Simulation summary

| formula | symmetry | theory | result |
|---|---|---|---|
| cinnabar cadmium telluride | P3$_1$21 | PET-MAD-S 1.6 (machine-learned potential) | cell volume (6 atoms) 188.2 Å³ |
| AlBP2 | P-4m2 | PBEsol | cell volume (Z = 1) 62.77 Å³ |
| trigonal In$_5$AlN$_4$As$_2$ | P3m1 | r²SCAN | cell volume (12 atoms) 219.9 Å³; volume per atom 18.32 Å³ |
| rhombohedral Ge$_3$Te$_4$ | R-3m | r2SCAN+D4 | cell volume (hexagonal axes) 575.6 Å³; number of formula units Z 3 |
| columbite titania | - | PBEsol | cell volume (12 atoms) 122.0 Å³ |
| In3Ga2N5 | R3m | r²SCAN | cell volume (hexagonal axes) 416.7 Å³; number of atoms in the cell 30; volume per atom 13.89 Å³ |
| AlSc4Zr | P4/mmm | optB88-vdW | cell volume 133.2 Å³; number of formula units Z 1; volume per atom 22.19 Å³ |
| rhombohedral NaInSe$_2$ | R-3m | BEEF-vdW | cell volume (hexagonal axes) 301.9 Å³; number of atoms in the cell 12 |
| rhombohedral potassium thioantimonate | R3m | r²SCAN | cell volume (hexagonal axes, Z = 3) 698.9 Å³ |
| orthorhombic BaCaZr$_2$O$_6$ | Cmmm | PBEsol | cell volume 278.5 Å³; number of formula units Z 2 |
| alpha-quartz silicon dioxide | - | non-SCC DFTB (tight binding) | cell volume (9 atoms) 110.6 Å³; volume per atom 12.29 Å³ |
| B2 AlNi | Pm-3m | PBEsol | cell volume 23.45 Å³; number of formula units Z 1 |
| hexagonal K$_4$Na$_2$AsSb | P-6m2 | WC | cell volume 275.1 Å³; number of formula units Z 1 |
| monoclinic PdAgCu$_3$ | C2/c | r2SCAN+rVV10 | cell volume 262.8 Å³; number of atoms in the cell 20; volume per atom 13.14 Å³ |
| Ag5InSn2 | Pmm2 | SCAN | cell volume (8 atoms) 157.8 Å³ |
| BaV2O5(SeO3) | Pnma | SCAN | cell volume (48 atoms) 673.9 Å³ |
| monoclinic lutetium niobate | C2/m | r²SCAN | cell volume 356.9 Å³; number of atoms in the cell 24 |
| Zn3HgSe2Te2 | Cm | Stillinger-Weber (force field) | cell volume 857.4 Å³; number of formula units Z 4 |
| BeCdHgS3 | P3m1 | r²SCAN | cell volume (6 atoms) 130.6 Å³ |
| cubic NaCuO | F-43m | PBEsol | cell volume (Z = 4) 145.2 Å³ |
| monoclinic Cu$_2$CdSiSe$_2$Te$_2$ | C2 | r²SCAN | cell volume 401.6 Å³; number of formula units Z 2 |
| trigonal Ga$_3$AlN$_2$P$_2$ | P3m1 | PBEsol | cell volume 122.1 Å³; number of formula units Z 1 |
| monoclinic VTe$_3$ | P2$_1$/m | rev-vdW-DF2 | cell volume 209.2 Å³; number of formula units Z 2; volume per atom 26.16 Å³ |
| monoclinic C$_5$H$_8$N$_2$O$_3$ | P2$_1$ | r2SCAN+rVV10 | cell volume 292.3 Å³; number of formula units Z 2; volume per atom 8.120 Å³ |